Simulation summary

r2SCAN run on Hf4W7Tc3Zn2 (P4/mmm) finished: magnetization M = 0.00 Bohr magnetons per atom
r²SCAN+rVV10 run on C12H12N2O2S (P-1) finished: Bader partial charge averaged over C sites = 0.32 e, Bader partial charge averaged over H sites = 0.11 e, Bader partial charge averaged over O sites = -1.23 e, Bader partial charge averaged over N sites = -1.31 e, Bader partial charge averaged over S sites = -0.10 e
r2SCAN run on AuGa2 in contact with BeTe(001) finished: interfacial energy γ = 0.51 J/m²
r2SCAN run on AuCu3-type YSn3 (Pm-3m) finished: yttrium electric field gradient (V_zz) = 0.00 ×10²¹ V/m², tin electric field gradient (V_zz) = 15.8 ×10²¹ V/m², electric field gradient asymmetry η at the tin nucleus = 0.00
r²SCAN+rVV10 shifted to the HSE06 gap run on C9H18S2Te (P21) finished: refractive index extrapolated to infinite wavelength = 1.81, high-frequency relative permittivity = 3.28, n(589 nm) = 1.85, birefringence Δn at long wavelengths = 0.057, Δn at 589 nm = 0.064, Abbe's number = 29
r²SCAN+rVV10 run on SrCa2InN (P4/mmm) finished: Fermi-level density of states = 0.44 per eV per atom
r2SCAN run on YPdGa2Al (I-4m2) finished: first-neighbor distance r(Ga–Ga) = 2.42 Å, Ga–Al nearest-neighbor distance = 2.55 Å, Pd–Ga nearest-neighbor distance = 2.55 Å, Y–Ga nearest-neighbor distance = 3.10 Å
r²SCAN+rVV10 run on C10H17N5O5 (P21) finished: energy separation ΔE to the next valence band = 0.00 eV
r2SCAN run on Cu(O2)(SeO3) (P21/c) finished: ΔE_f = -0.52 eV atom⁻¹
r2SCAN run on ScPdZnGa (F-43m) finished: Fermi-level density of states = 0.36 per eV per atom
r2SCAN run on CsBaErO3 (Cmcm) finished: density-of-states mass of conduction electrons = 0.38 mₑ, N_c at 300 K = 6e+18 cm⁻³, E_CB2 − E_CB1 = 0.70 eV, m_h* = 2.6 mₑ, hole density-of-states effective mass = 5.8 mₑ, effective density of states at the valence band edge at 300 K = 3.5e+20 cm⁻³
r2SCAN run on Ca2Pd4CuAs3 (P-4m2) finished: width of the photon-energy range with hyperbolic dispersion = 0.00 eV, interband ε_2 averaged over 800–2500 nm = 26
r²SCAN+U run on Na2NiSi4O10 (P-1) finished: elastic constant C24 = -8.0 GPa, elastic constant C25 = -7.7 GPa, elastic constant C26 = -6.9 GPa, elastic constant C34 = -3.8 GPa, elastic constant C35 = -15.6 GPa, elastic constant C36 = -6.9 GPa
r2SCAN run on YScCu2 (Amm2) finished: first-neighbor distance r(Cu–Cu) = 2.61 Å, Sc–Cu nearest-neighbor distance = 2.72 Å, Y–Cu nearest-neighbor distance = 2.83 Å
r2SCAN run on Sr5Nb5O17 (Pnnm) finished: plasma frequency = 1.41 eV, root-mean-square Fermi velocity = 2.71 ×10⁵ m/s, ρ·λ = 86.8 ×10⁻¹⁶ Ω m², lowest free-carrier plasma energy = 0.14 eV, maximum plasma energy ħω_p = 2.42 eV, product of bulk resistivity and mean free path (ρ_0λ) along the optimal axis = 31.9 ×10⁻¹⁶ Ω m²
r2SCAN run on NdHg (Pm-3m) finished: interband contribution to ε_2 at 0.5 eV = 25, interband contribution to ε_2 at 0.75 eV = 29, interband contribution to ε_2 at 1 eV = 37, interband contribution to ε_2 at 1.25 eV = 29, interband contribution to ε_2 at 1.5 eV = 21, interband contribution to ε_2 at 2 eV = 17